Computed values

With DFT (r2SCAN), we obtain for the 121Sb Mössbauer parameters of Cu2BaSb2 [P4/nmm, no. 129] a ⟨δ⟩ relative to InSb of 0.16 mm/s.